At the r2SCAN, with independent particles level, orthorhombic Ti<sub>6</sub>Zn<sub>5</sub>In (Immm) shows a k (film, λ = 193 nm) of 2.71 and a film refractive index at 193 nm of 1.60.

According to r2SCAN+U with the gap of HSE06, with independent particles, orthorhombic LiMnVO<sub>4</sub> (Cmcm) has a k (film, λ = 193 nm) of 0.97 and a film refractive index at 193 nm of 2.16.